Simulation summary

Au2Sb (space group Cmcm) by r2SCAN meta-GGA -> ε_2 at 3 eV excluding the intraband (Drude) term 12, ε_2 at 5 eV excluding the intraband (Drude) term 4.9
Cu6TiMoSe8 (space group P-42m) by r2SCAN meta-GGA -> ε_2 at 0.5 eV excluding the intraband (Drude) term 1.9, ε_2 at 0.75 eV excluding the intraband (Drude) term 3.0, ε_2 at 1 eV excluding the intraband (Drude) term 6.2, ε_2 at 1.25 eV excluding the intraband (Drude) term 8.5, ε_2 at 1.5 eV excluding the intraband (Drude) term 4.4, ε_2 at 2 eV excluding the intraband (Drude) term 4.0
PuRhHg (space group Cmcm) by r2SCAN meta-GGA -> ε_2 at 3 eV excluding the intraband (Drude) term 15, ε_2 at 5 eV excluding the intraband (Drude) term 7.6
Dy4NiGa12 (space group Im-3m) by r2SCAN meta-GGA -> ε_2 at 3 eV excluding the intraband (Drude) term 18, ε_2 at 5 eV excluding the intraband (Drude) term 7.3
Ca2Pt4Ge3P (space group P-4m2) by r2SCAN meta-GGA -> ε_2 at 0.5 eV excluding the intraband (Drude) term 66, ε_2 at 0.75 eV excluding the intraband (Drude) term 44, ε_2 at 1 eV excluding the intraband (Drude) term 30, ε_2 at 1.25 eV excluding the intraband (Drude) term 27, ε_2 at 1.5 eV excluding the intraband (Drude) term 23, ε_2 at 2 eV excluding the intraband (Drude) term 13
Sc3HfIr12 (space group P4/mmm) by r2SCAN meta-GGA -> ε_2 at 0.5 eV excluding the intraband (Drude) term 54, ε_2 at 0.75 eV excluding the intraband (Drude) term 49, ε_2 at 1 eV excluding the intraband (Drude) term 65, ε_2 at 1.25 eV excluding the intraband (Drude) term 55, ε_2 at 1.5 eV excluding the intraband (Drude) term 29, ε_2 at 2 eV excluding the intraband (Drude) term 27
AuGeTe (space group P1) by r²SCAN+rVV10 -> ε_2 at 0.5 eV excluding the intraband (Drude) term 7.8, ε_2 at 0.75 eV excluding the intraband (Drude) term 12, ε_2 at 1 eV excluding the intraband (Drude) term 13, ε_2 at 1.25 eV excluding the intraband (Drude) term 16, ε_2 at 1.5 eV excluding the intraband (Drude) term 19, ε_2 at 2 eV excluding the intraband (Drude) term 21
CaIrGa4 (space group Pmma) by r2SCAN meta-GGA -> ε_2 at 3 eV excluding the intraband (Drude) term 18, ε_2 at 5 eV excluding the intraband (Drude) term 8.2
HfCoZn3 (space group P2_1/m) by r2SCAN meta-GGA -> ε_2 at 3 eV excluding the intraband (Drude) term 16, ε_2 at 5 eV excluding the intraband (Drude) term 8.8
Sc8P3Te4S (space group R-3m) by r2SCAN meta-GGA -> ε_2 at 0.5 eV excluding the intraband (Drude) term 27, ε_2 at 0.75 eV excluding the intraband (Drude) term 9.1, ε_2 at 1 eV excluding the intraband (Drude) term 3.8, ε_2 at 1.25 eV excluding the intraband (Drude) term 4.8, ε_2 at 1.5 eV excluding the intraband (Drude) term 6.9, ε_2 at 2 eV excluding the intraband (Drude) term 10
Zr3Ir2PtAl3 (space group P-62m) by r2SCAN meta-GGA -> ε_2 at 0.5 eV excluding the intraband (Drude) term 50, ε_2 at 0.75 eV excluding the intraband (Drude) term 25, ε_2 at 1 eV excluding the intraband (Drude) term 19, ε_2 at 1.25 eV excluding the intraband (Drude) term 23, ε_2 at 1.5 eV excluding the intraband (Drude) term 26, ε_2 at 2 eV excluding the intraband (Drude) term 29
TiTaS4 (space group C2/m) by r²SCAN+rVV10 -> ε_2 at 3 eV excluding the intraband (Drude) term 3.7, ε_2 at 5 eV excluding the intraband (Drude) term 9.0
Zr4AgIn (space group Cmmm) by r2SCAN meta-GGA -> ε_2 at 0.5 eV excluding the intraband (Drude) term 72, ε_2 at 0.75 eV excluding the intraband (Drude) term 51, ε_2 at 1 eV excluding the intraband (Drude) term 35, ε_2 at 1.25 eV excluding the intraband (Drude) term 30, ε_2 at 1.5 eV excluding the intraband (Drude) term 23, ε_2 at 2 eV excluding the intraband (Drude) term 20
La2Pd15Ag2 (space group R-3m) by r2SCAN meta-GGA -> ε_2 at 0.5 eV excluding the intraband (Drude) term 80, ε_2 at 0.75 eV excluding the intraband (Drude) term 53, ε_2 at 1 eV excluding the intraband (Drude) term 40, ε_2 at 1.25 eV excluding the intraband (Drude) term 29, ε_2 at 1.5 eV excluding the intraband (Drude) term 23, ε_2 at 2 eV excluding the intraband (Drude) term 18
Ba2RhSn6 (space group P-3m1) by r2SCAN meta-GGA -> ε_2 at 0.5 eV excluding the intraband (Drude) term 71, ε_2 at 0.75 eV excluding the intraband (Drude) term 50, ε_2 at 1 eV excluding the intraband (Drude) term 35, ε_2 at 1.25 eV excluding the intraband (Drude) term 30, ε_2 at 1.5 eV excluding the intraband (Drude) term 24, ε_2 at 2 eV excluding the intraband (Drude) term 21
Mg2Pd4AuTe (space group R-3m) by r2SCAN meta-GGA -> ε_2 at 0.5 eV excluding the intraband (Drude) term 52, ε_2 at 0.75 eV excluding the intraband (Drude) term 47, ε_2 at 1 eV excluding the intraband (Drude) term 30, ε_2 at 1.25 eV excluding the intraband (Drude) term 18, ε_2 at 1.5 eV excluding the intraband (Drude) term 16, ε_2 at 2 eV excluding the intraband (Drude) term 12
ScRhInAl4 (space group P4/mmm) by r2SCAN meta-GGA -> ε_2 at 0.5 eV excluding the intraband (Drude) term 25, ε_2 at 0.75 eV excluding the intraband (Drude) term 20, ε_2 at 1 eV excluding the intraband (Drude) term 17, ε_2 at 1.25 eV excluding the intraband (Drude) term 17, ε_2 at 1.5 eV excluding the intraband (Drude) term 18, ε_2 at 2 eV excluding the intraband (Drude) term 19
Mn6RuIr (space group P4/m) by r2SCAN meta-GGA -> ε_2 at 3 eV excluding the intraband (Drude) term 22, ε_2 at 5 eV excluding the intraband (Drude) term 9.0
ZrTa2Mo (space group Immm) by r2SCAN meta-GGA -> ε_2 at 0.5 eV excluding the intraband (Drude) term 77, ε_2 at 0.75 eV excluding the intraband (Drude) term 40, ε_2 at 1 eV excluding the intraband (Drude) term 27, ε_2 at 1.25 eV excluding the intraband (Drude) term 26, ε_2 at 1.5 eV excluding the intraband (Drude) term 24, ε_2 at 2 eV excluding the intraband (Drude) term 20
Ni9Ga2Sn (space group P4/mmm) by r2SCAN meta-GGA -> ε_2 at 0.5 eV excluding the intraband (Drude) term 39, ε_2 at 0.75 eV excluding the intraband (Drude) term 70, ε_2 at 1 eV excluding the intraband (Drude) term 75, ε_2 at 1.25 eV excluding the intraband (Drude) term 63, ε_2 at 1.5 eV excluding the intraband (Drude) term 44, ε_2 at 2 eV excluding the intraband (Drude) term 24
Fe5Al4 (space group I4/mmm) by r2SCAN meta-GGA -> ε_2 at 3 eV excluding the intraband (Drude) term 16, ε_2 at 5 eV excluding the intraband (Drude) term 8.4
Ba2HfAs3 (space group Cmcm) by r²SCAN+rVV10 -> ε_2 at 0.5 eV excluding the intraband (Drude) term 1.4, ε_2 at 0.75 eV excluding the intraband (Drude) term 0.56, ε_2 at 1 eV excluding the intraband (Drude) term 1.3, ε_2 at 1.25 eV excluding the intraband (Drude) term 5.9, ε_2 at 1.5 eV excluding the intraband (Drude) term 4.6, ε_2 at 2 eV excluding the intraband (Drude) term 6.5
Ti5GeSb3 (space group P6_3/mcm) by r2SCAN meta-GGA -> ε_2 at 3 eV excluding the intraband (Drude) term 13, ε_2 at 5 eV excluding the intraband (Drude) term 11
Sc5Ni4Al (space group P4/mmm) by r2SCAN meta-GGA -> ε_2 at 3 eV excluding the intraband (Drude) term 13, ε_2 at 5 eV excluding the intraband (Drude) term 9.7